DFT (r2SCAN) predicts that Ac3AsSe2 (Immm, #71) has a phonon-limited resistivity at 300 K along the most conductive direction (r2SCAN) of 18.33 μΩ·cm, a r2SCAN electrical resistivity anisotropy ratio (max/min) of 1.12, a r2SCAN electron-phonon resistivity at 77 K in the Ziman approximation of 3.99 μΩ·cm, a r2SCAN phonon-limited TCR at 300 K of 0.346 % per K, a Drude scattering time τ at 300 K of 11.2 fs and a Drude plasma frequency calculated with r2SCAN of 4.72 eV. DFT (r2SCAN) predicts that Sc5As2Se4 (C2/m, #12) has a phonon-limited resistivity at 300 K along the most conductive direction (r2SCAN) of 23.74 μΩ·cm.